Calculated properties

MgRh2Ga2 (space group P4/mbm) by r2SCAN meta-GGA => K_0 158 GPa
Ca₂GeSe₃ (space group Immm), electrons by r2SCAN+SOC => Seebeck coefficient at 300 K and a carrier concentration of 1e+18 cm⁻³ -502 uV/K, Seebeck coefficient at 300 K and a carrier concentration of 1e+19 cm⁻³ -306 uV/K, Seebeck coefficient at 300 K and a carrier concentration of 1e+20 cm⁻³ -122 uV/K, Seebeck coefficient at 300 K and a carrier concentration of 1e+21 cm⁻³ -35 uV/K
Ir₈Sr₃B₆ (space group Fmmm) by r2SCAN meta-GGA => Ir 5d electron count per atom (filled states) 8.0, occupied Ir 5d band center relative to the Fermi level -3.37 eV, B 2p electron count per atom (filled states) 2.6, occupied B 2p band center relative to the Fermi level -4.50 eV
HfAu3S4 (space group P-43m) by PET-OMat-S (machine-learned potential) => formation energy -0.46 eV per atom
Ni₅Zn₄Te₃O₁₈ (space group C2/c) by r2SCAN+U => Te 5p electron count per atom (filled states) 1.2, barycentre of the filled part of the Te 5p band referenced to the valence band edge E_v -6.03 eV, O 2p electron count per atom (filled states) 5.2, barycentre of the filled part of the O 2p band referenced to the valence band edge E_v -3.27 eV
CaLa5S8 (space group I-4), neutral S vacancy (site 1 of 2), 28-atom cell by r2SCAN meta-GGA => DOS near E_F (about ±0.4 eV) 0.529 states/eV per atom
Sr5PbTe6 (space group C2/m) by r2SCAN+rVV10 => barycentre of the filled part of the Te 5p band referenced to the valence band edge E_v -1.20 eV
graphite contact to 1L-MoSi₂N₄ by r2SCAN+rVV10 => unrelaxed work of adhesion 0.364 J/m^2, interfacial spacing 3.29 Å, contact work function 4.31 eV, change in vacuum level upon adsorption of the 2D material 0.145 eV
stannite ZnCu₂GeSe₄ by HISS => computed gap between the highest occupied and lowest unoccupied levels 1.237 eV
Rb2AgInCl6 (space group Fm-3m), on the lattice of Rb2AgGaCl6 by DFT (PBEsol) => computed electronic band gap 0.72 eV
GaTe0.75S0.25 (space group P63/mmc), random alloy by HSE06 hybrid DFT => computed band gap with SOC 1.26 eV, computed minimum direct band gap 1.62 eV, computed band gap bowing parameter -0.40 eV
Mg₂Si₂As₃P (space group C2) by HSE06 hybrid DFT => computed minimum direct band gap 1.83 eV